HfMo6S14Cl12 in C2/m
functional: r²SCAN+D4
bulk modulus: 23 GPa

AgCd2GaTe4 in I-42m, (110) surface, ending in Te over 2 Cd, from the bulk band edges
functional: HSE06
surface electron affinity: 4.21 eV

CaMoF6 in R-3
functional: r²SCAN+U
vibrational free energy (50 K): 46 meV/atom
vibrational free energy (100 K): 43 meV/atom
vibrational free energy (200 K): 27 meV/atom
vibrational free energy (298 K): 2 meV/atom
vibrational free energy (600 K): -115 meV/atom
vibrational free energy (1000 K): -328 meV/atom

RbTe in Pbam
functional: WC
remark: doubtful: it includes the strain energy of another functional's geometry
energy of formation: -0.80 eV/atom

CuSbS in C2/m, at 3 GPa
functional: r²SCAN
lowest optical phonon at the zone centre (negative if imaginary): 29.98 cm⁻¹

Pt3Ni2 in P-1, spins ferromagnetic
functional: HSE06
energy of formation: -0.29 eV/atom

RuRhGaGe in F-43m
functional: r²SCAN
density: 10.54 g/cm³
mean distance to the nearest neighbour: 2.607 Å
lattice constant a: 6.021 Å
mean distance from the Rh site to its 8 nearest neighbours: 2.607 Å

SrP2 in P21/c
functional: r²SCAN
electron density of states mass: 0.65 m_e
effective density of conduction states at 300 K: 1.3e+19 per cm³
distance to the next conduction band: 0.19 eV
hole mass: 0.89 m_e
hole density of states mass: 1.4 m_e
effective density of valence states at 300 K: 4.3e+19 per cm³

Ta2VMo3 in P4/mmm, on the lattice of Ta2NbMo3
functional: GGA-PBEsol
resistivity times mean free path, ρλ (along c): 7.783 10⁻¹⁶ Ω m²

K2Fe5Se5 in I4/m
functional: r²SCAN
density: 4.58 g/cm³
energy above competing phases: 45 meV/atom
cohesive energy: 3.80 eV/atom

CaMg(SO4)2 in P-3m1
functional: r²SCAN shifted to the HSE06 gap
onset of direct absorption at 1 per μm: 8.23 eV
calculated onset above band gap: 0.42 eV
onset of direct absorption at 10 per μm: 8.80 eV
direct absorption at 589 nm: 0.00 per μm
efficiency of an ideal solar cell 0.5 μm thick by direct absorption: 0.0 %

LaSb5O12 in R-3m, Sb vacancy, site 6c at 0 0 0.35
functional: r²SCAN with HSE06 band edges
unpaired electrons (charge +2): 1
unpaired electrons (charge +1): 0.00
unpaired electrons (charge 0): 1
unpaired electrons (charge -3): 0.00

Ca2Rh5Ga2Sb in P4/mbm
functional: r²SCAN
electrons per atom (filled shells, Sb 5s): 1.5
band centre from the Fermi level (filled shells, Sb 5s): -10.27 eV
electrons per atom (filled shells, Sb 5p): 3.3
band centre from the Fermi level (filled shells, Sb 5p): -4.01 eV

Rb2RuCl6 in Fm-3m
functional: r²SCAN+rVV10
nearest neighbours (Ru–Cl): 2.34 Å
nearest neighbours (Rb–Cl): 3.47 Å

NiMnV2O7 in C2
functional: r²SCAN+U
mean electron mass: 4.20 m_e

Pr4N3 in R-3m, (01-18) slab
functional: r²SCAN
work function: 2.51 eV